First-principles data

Task: estimate the r2SCAN shifted to the HSE06 gap result for CaSe2O6 [P2_1/c].
Answer: refractive index at 589 nm (along b) 1.68, refractive index at 589 nm (at 15° from a) 1.75 and refractive index at 589 nm (at 20° from c) 1.78

Q: What does DFT-r2SCAN give for Li3MgZn intermetallic [R3m]?
A: The density is 2.13 g/cm³, the energy above competing phases is 29 meV/atom, the cohesive energy is 1.66 eV/atom and the states at Fermi level is 0.35 per eV per atom.

Q: What does DFT-r2SCAN give for Cr2Cu5Ga3 intermetallic [C2/m]?
A: The largest atomic moment is 2.67 μB, the magnetisation is 0.01 T and the size of the spin polarisation at Fermi level is 6 %.

Q: What does r2SCAN+U+rVV10 give for NaIn2VCl6 [Pnnm]?
A: The energy above hull is 86 meV/atom and the density is 3.36 g/cm³.

Q: What does DFT-PBEsol give for BaSrIrGa intermetallic [R3m]?
A: The elastic constant C13 is 9.05 GPa, the elastic constant C33 is 22.22 GPa, the elastic constant C44 is 3.05 GPa, the Drude plasma energy (mean over directions) is 2.025 eV, the Drude plasma energy (in the basal plane) is 2.059 eV and the resistivity times mean free path, ρλ (mean over directions) is 36.52 10⁻¹⁶ Ω m².

Task: estimate the SCAN+rVV10 result for TiCuAg intermetallic [I4mm].
Answer: volume 15 Å³ per atom

Task: estimate the DFT-r2SCAN result for TaWAl6 intermetallic [P4/mmm].
Answer: permittivity at 633 nm (ε1) 22 and permittivity at 633 nm (ε2) 26

Q: What does DFT-HSE06 give for ThHf2N4 (thorium hafnium nitride) [Cmcm]?
A: The free path beyond which half of the heat is carried at 300 K by the Boltzmann equation in HSE06 is 19.7 nm and the share of the heat-carrying phonons' scattering that is by four-phonon collisions at 300 K by the Boltzmann equation in HSE06 is 11.0 %.